First-principles data

Task: estimate the PBEsol+DMFT at 600 K with a fixed double counting result for tetragonal MgFeAs in P4/nmm (double counting: fixed, kelvin: 600).
Answer: minimum of the magnetic-ion character at the VBM and at the CBM (DMFT, 0 if gapless or if the gap is set by a wide band) 0.00 %